We ran r2SCAN+U on monoclinic ZrMoI2Cl5 in Pc and found that its net magnetic moment μ is 0.0 μB/atom.
We ran r²SCAN on cubic GaF3 in Pm-3m and found that its net magnetic moment μ is 0.0 μB/atom.
When Na2Ba2TeF4 in Cmmm is calculated with r2SCAN+rVV10, the net magnetic moment μ is 0.0 μB/atom.
When NaLi5Sb2 in P4/mmm is calculated with r²SCAN, the net magnetic moment μ is 0.0 μB/atom.
We ran r²SCAN on Be2B6N7 in R-3m and found that its net magnetic moment μ is 0.0 μB/atom.
When rhombohedral Ba3CoO4 in R-3c is calculated with r²SCAN, the net magnetic moment μ is 0.4 μB/atom.
When triclinic PdSiBr7 in P-1 is calculated with r2SCAN+rVV10 (remark: the magnetic order is undecided), the net magnetic moment μ is 0.1 μB/atom.
When rhombohedral In3Se4 in R-3m is calculated with r2SCAN+rVV10, the net magnetic moment μ is 0.0 μB/atom.
We ran r²SCAN on CaTaO2N in Cmc21 and found that its net magnetic moment μ is 0.0 μB/atom.
When orthorhombic Pr2Pt8B in Amm2 is calculated with r2SCAN+rVV10 (remark: 4f moments left out), the net magnetic moment μ is 0.0 μB/atom.
When RbAuPo in P63/mmc is calculated with LDA, the net magnetic moment μ is 0.0 μB/atom.
We ran r²SCAN on monoclinic CuHgO2 in P2_1/c and found that its net magnetic moment μ is 0.0 μB/atom.
When a 2D sheet of Mg2FeO6 is calculated with HSE, the net magnetic moment μ is 0.0 μB/atom.
We ran GGA-PBE on trigonal ordered Zr0.5Ti0.5Cu in P3m1 and found that its net magnetic moment μ is 0.0 μB/atom.
We ran r²SCAN on 211 MAX phase Ta2AlC and found that its net magnetic moment μ is 0.0 μB/atom.
When Ta2O4(TeO3) in C2 is calculated with r2SCAN+D4, the net magnetic moment μ is 0.0 μB/atom.
When PbAcI in P-3m1 is calculated with vdW-DF-cx, the net magnetic moment μ is 0.0 μB/atom.
When orthorhombic GdMg5Cu2 in Immm is calculated with GGA-PBE, the net magnetic moment μ is 0.0 μB/atom.
When monoclinic VO(OH)2 in C2/c is calculated with r²SCAN, the net magnetic moment μ is 0.0 μB/atom.
We ran r²SCAN on CrB-type ThCo and found that its net magnetic moment μ is 0.0 μB/atom.
We ran HSE on Mg2TaN3 in Cmc21 and found that its net magnetic moment μ is 0.0 μB/atom.
We ran r²SCAN on hexagonal Li7BaCd2 in P6/mmm and found that its net magnetic moment μ is 0.0 μB/atom.
We ran r²SCAN on ThPtSb in F-43m and found that its net magnetic moment μ is 0.0 μB/atom.
We ran GGA-PBE on tetragonal MgHg2 in I4/mmm and found that its net magnetic moment μ is 0.0 μB/atom.
When orthorhombic YbBi2 in Cmcm is calculated with r²SCAN, the net magnetic moment μ is 0.0 μB/atom.
We ran r2SCAN+D4 on monoclinic S3O4F6 in C2 and found that its net magnetic moment μ is 0.0 μB/atom.
We ran r²SCAN on full-Heusler HoPd2Bi (remark: 4f moments left out) and found that its net magnetic moment μ is 0.0 μB/atom.
We ran r2SCAN+U on monoclinic CdMnV2O6 in C2/m and found that its net magnetic moment μ is 0.7 μB/atom.
When orthorhombic ScRhH3 in Pnma is calculated with r²SCAN, the net magnetic moment μ is 0.0 μB/atom.
We ran GGA-PBE on orthorhombic HgSi2O4 in Imma and found that its net magnetic moment μ is 0.0 μB/atom.
When tetragonal Ta2Ru5SnB2 in P4/mbm is calculated with GGA-PBE, the net magnetic moment μ is 0.0 μB/atom.
We ran r2SCANh on rhombohedral BaSrNH in R3m and found that its net magnetic moment μ is 0.0 μB/atom.